First-principles data

r2SCAN gives fluorite-type CoSi<sub>2</sub> (space group Fm-3m, no. 225) a conventional cell volume (Z = 4) of 150.1 Å³. r2SCAN predicts that PbSn<sub>2</sub>S<sub>3</sub> (space group Immm, no. 71) has a volume of the conventional unit cell (Z = 2) of 302.5 Å³. r2SCAN gives Rh<sub>2</sub>CrSn (space group Fm-3m, no. 225) a unit-cell volume of 244.3 Å³, a number of atoms in the cell of 16 and a volume per atom of 15.27 Å³. r2SCAN predicts that Nb<sub>2</sub>CoIr<sub>5</sub> (space group I4/mmm, no. 139) has a conventional cell volume (Z = 2) of 230.5 Å³. MACE-MPA-0 (machine-learned potential) gives double perovskite Ba2ScTaO6 (space group Fm-3m) a conventional cell volume of 575.0 Å³, a number of atoms in the cell of 40 and a volume per atom of 14.37 Å³. r²SCANh gives LiSbP2Se6 (space group Pc) a unit-cell volume (20 atoms) of 505.4 Å³. r2SCAN predicts that Ca<sub>2</sub>PtZn (space group Pmn2<sub>1</sub>, no. 31) has a volume of the conventional unit cell of 194.3 Å³ and a number of atoms in the cell of 8. vdW-DF-cx predicts that vacancy-ordered double perovskite Rb2TeCl6 (space group Fm-3m) has a cell volume V of 1073 Å³, a number of formula units Z of 4 and a volume per atom of 29.82 Å³. PBE+D3(BJ) predicts that TaNbSSe<sub>3</sub> (space group P3m1, no. 156) has a volume of the conventional unit cell of 124.5 Å³, a number of formula units Z of 1 and a volume per atom of 20.75 Å³. PET-MAD-S 1.6 (machine-learned potential) predicts that TiSn3S4Te4 (space group C2) has a unit cell volume of 663.8 Å³ and a number of formula units Z of 2. r²SCAN+rVV10 gives KSi<sub>2</sub>O<sub>4</sub>(OH) (space group P2<sub>1</sub>2<sub>1</sub>2<sub>1</sub>, no. 19) a unit-cell volume (36 atoms) of 471.6 Å³ and a volume per atom of 13.10 Å³. r2SCAN gives AuCoS<sub>2</sub> (space group R-3m, no. 166) a unit cell volume (hexagonal axes, Z = 3) of 201.9 Å³. PBE gives In<sub>2</sub>Ga<sub>3</sub>AuSb<sub>6</sub> (space group P3m1, no. 156) a cell volume V (12 atoms) of 390.6 Å³ and a volume per atom of 32.55 Å³. PBEsol gives Ti<sub>5</sub>NiGa<sub>4</sub> (space group P4/mmm, no. 123) a volume of the unit cell (Z = 1) of 146.5 Å³. r2SCAN gives ZrTa<sub>4</sub>Mo (space group Amm2, no. 38) a volume of the unit cell of 219.5 Å³ and a number of formula units Z of 2. r2SCAN gives pyrochlore Pr<sub>2</sub>Ru<sub>2</sub>O<sub>7</sub> a volume of the unit cell (88 atoms) of 1138 Å³. r²SCAN+rVV10 gives Ga<sub>2</sub>AlSbTe<sub>6</sub> (space group C2/m, no. 12) a conventional cell volume of 1299 Å³ and a number of atoms in the cell of 40. r2SCAN predicts that Cs<sub>3</sub>VO(CO<sub>3</sub>)(O<sub>2</sub>)<sub>2</sub> (space group Cm, no. 8) has a volume of the unit cell of 493.5 Å³ and a number of atoms in the cell of 26. PBEsol gives CrRu<sub>5</sub> (space group Cmmm, no. 65) a unit cell volume of 157.0 Å³ and a number of formula units Z of 2. rigid-ion Morse (force field) gives ZnTiGeO<sub>5</sub> (space group C2/c, no. 15) a volume of the unit cell of 380.8 Å³ and a number of formula units Z of 4. r2SCAN predicts that Mn<sub>3</sub>Sn (space group Fm-3m, no. 225) has a cell volume (Z = 4) of 261.4 Å³. r²SCAN+rVV10 gives Rb2PbHBr5 (space group Cmc21) a volume of the unit cell of 1171 Å³ and a number of formula units Z of 4. HSE06 gives TiNbSn2As2 (space group P4mm) a cell volume (6 atoms) of 117.4 Å³. PBEsol predicts that LaLu<sub>3</sub>O<sub>6</sub> (space group R3, no. 146) has a volume of the unit cell (hexagonal axes) of 424.7 Å³ and a number of atoms in the cell of 30.